Computed values

formula; space group; theory; density of states at the Fermi energy [per eV per atom]
intermetallic Nb3Mn; No. 63; DFT (r2SCAN); 0.87